DFT results

SevenNet-l3i5 (machine-learned potential) run on TiSiTaC₃ (Imm2) finished: unit cell volume (Z = 2) = 122.6 Å³
DFT-r2SCAN run on CdZn3S2Se2 (P3m1) finished: unit cell volume (8 atoms) = 180.0 Å³
DFT-r2SCAN run on ThCo2Sn2 (P4/nmm) finished: unit cell volume = 199.3 Å³, number of atoms in the cell = 10
DFT-PBEsol run on PbCdZn₂ (F-43m) finished: unit cell volume = 333.8 Å³, number of atoms in the cell = 16
r2SCAN+rVV10 run on C₂₆H₃₀Cu₂N₄O₁₀ (P-1) finished: unit cell volume = 659.5 Å³, number of atoms in the cell = 72
DFT-PBEsol run on AlCo₂Si₂ (P-3m1) finished: unit cell volume = 60.19 Å³, number of atoms in the cell = 5
vdW-DF-cx run on Bi₂Ba₂Te₅ (P-3m1) finished: unit cell volume = 336.3 Å³, number of formula units Z = 1
GFN1-xTB (tight binding) run on SnSi₂ (I4₁/amd) (remark: doubtful: it relaxed to a cell whose proportions differ from the given one's by over 8%) finished: unit cell volume (12 atoms) = 212.6 Å³, volume per atom = 17.72 Å³
DFT-r2SCAN run on Ag₂BaSiSeS₃ (Cm) finished: unit cell volume (Z = 2) = 381.9 Å³
DFT-PBEsol run on ZnGeAs₂ (zinc germanium diarsenide) (P-4m2) finished: unit cell volume = 89.77 Å³, number of formula units Z = 1, volume per atom = 22.44 Å³
DFT-PBEsol run on AgCl (R3m) finished: unit cell volume (hexagonal axes) = 611.8 Å³, number of atoms in the cell = 24, volume per atom = 25.49 Å³
DFT-r2SCAN run on GaCr₃ (Fm-3m) finished: unit cell volume = 217.0 Å³, number of atoms in the cell = 16
DFT-r2SCAN run on Al₅Mn (P-62m) finished: unit cell volume = 89.28 Å³, number of atoms in the cell = 6
DFT-r2SCAN run on GaHf₄C₂Sb (P-6m2) finished: unit cell volume (8 atoms) = 133.9 Å³, volume per atom = 16.74 Å³
PET-OMat-S+D3(BJ) (machine-learned potential) run on YNbO4 (C2/m) finished: unit cell volume (24 atoms) = 373.1 Å³
DFT-r2SCAN run on WAlO4 (Cmmm) finished: unit cell volume (12 atoms) = 119.2 Å³, volume per atom = 9.935 Å³
DFT-PBEsol run on Zn₂LiNa₃Ge₂Se₈ (P1) finished: unit cell volume (16 atoms) = 416.6 Å³
r2SCAN+U run on UYO₄ (I4₁/amd) finished: unit cell volume = 305.0 Å³, number of formula units Z = 4
DFT-r2SCAN run on Rb2Li3GaO4 (Ibam) finished: unit cell volume = 540.8 Å³, number of atoms in the cell = 40
rVV10 run on NpOI (P4/nmm) finished: unit cell volume (6 atoms) = 149.9 Å³
DFT-PBEsol run on SnCa₃Se₄ (P4/mmm) finished: unit cell volume = 206.1 Å³, number of formula units Z = 1
DFT-r2SCAN run on Zn₄AgMn (P4/mmm) finished: unit cell volume (6 atoms) = 87.78 Å³
DFT (LDA) run on Au₄Ta (I4/mmm) finished: unit cell volume = 165.8 Å³, number of formula units Z = 2
mBEEF run on CaRbCsCl₂Br₂ (I4mm) finished: unit cell volume (14 atoms) = 530.7 Å³, volume per atom = 37.91 Å³